[r2SCAN+U] InCrTeO6 (space group P-31c), at 300 K: cubic anharmonic force as a percentage of the harmonic force at classical thermal displacements = 13, percentage share of four-phonon interactions in the scattering of heat-conducting phonons = 3, tunnelling contribution as a percentage of thermal conductivity = 2
[r2SCAN] triclinic CuSO4·H2O (space group No. 2), T/K = 300: cubic anharmonic force as a percentage of the harmonic force at classical thermal displacements = 16